DFT results

Within r²SCAN, Sr2Pd5Sn4 [Fmmm] is found to have an energy above the convex hull of 69 meV/atom, an E_coh per atom of 4.03 eV atom⁻¹, a DOS(EF) of 0.57 per eV per atom, a band value of the electronic specific heat coefficient of 14.7 mJ/(mol K²), a ρ_calc of 7.69 g/cm^3 and an energy of formation including the spin-orbit interaction of -0.652 eV atom⁻¹.

Within r²SCAN, TiTaPt2 [Cmmm, #65] is found to have an energy above the convex hull of 19 meV/atom, an E_coh per atom of 6.83 eV atom⁻¹, a DOS(EF) of 0.50 per eV per atom, a band value of the electronic specific heat coefficient of 4.68 mJ/(mol K²), a ρ_calc of 16.3 g/cm^3 and an energy of formation including the spin-orbit interaction of -0.826 eV atom⁻¹.